In3MnNa3Cl8 in #166
functional: r2SCAN+U+rVV10
formation energy: -1.5 eV/atom

VSr2S4 in #34
functional: r2SCAN+rVV10
shear modulus: 18.0 GPa
Young's modulus: 46.8 GPa
Poisson ratio: 0.30
density: 3.31 g/cm³
hydrostatic bulk modulus: 38.7 GPa
universal anisotropy index: 0.42